First-principles data

When monoclinic ZnSbO2Cl (P2_1/m) is calculated with phonons at Γ and the response to a field (r2SCAN+rVV10), the static relative permittivity supplied to AMSET is 15.9 and the effective polar phonon frequency in energy units is 47 meV. When SrZrN2 (R-3m) is calculated with phonons at Γ and the response to a field (r2SCAN), the static relative permittivity supplied to AMSET is 178.0 and the effective polar phonon frequency in energy units is 66 meV. When Ga4SnSb2Te (I-42m) (temperature: 600, carriers: electrons, doping: 19) is calculated with phonons at Γ and the response to a field (r2SCAN+rVV10), the static relative permittivity supplied to AMSET is 17.4 and the effective polar phonon frequency in energy units is 22 meV. When Na2AuP (C2/c) is calculated with phonons at Γ and the response to a field (r2SCAN), the static relative permittivity supplied to AMSET is 12.1 and the effective polar phonon frequency in energy units is 20 meV. When tetragonal Ga4GeSb2Se (I-42m) is calculated with phonons at Γ and the response to a field (r2SCAN), the static relative permittivity supplied to AMSET is 17.7 and the effective polar phonon frequency in energy units is 24 meV. We ran phonons at Γ and the response to a field (r2SCAN+rVV10) on orthorhombic InAsSe (Pnma) and found that its static relative permittivity supplied to AMSET is 12.5 and its effective polar phonon frequency in energy units is 22 meV. We ran phonons at Γ and the response to a field (r2SCAN) on wurtzite-derived Mg2SbN3 and found that its static relative permittivity supplied to AMSET is 8.9 and its effective polar phonon frequency in energy units is 83 meV. We ran phonons at Γ and the response to a field (r2SCAN) on ZrBr2 (P63/mmc) (temperature: 900, bands: hse06, carriers: holes, doping: 19) and found that its static relative permittivity supplied to AMSET is 9.4 and its effective polar phonon frequency in energy units is 30 meV. We ran phonons at Γ and the response to a field (r2SCAN+rVV10) on Cd2ZnAs6 (F222) (temperature: 900, bands: hse06, carriers: holes, doping: 19) and found that its static relative permittivity supplied to AMSET is 18.7 and its effective polar phonon frequency in energy units is 13 meV.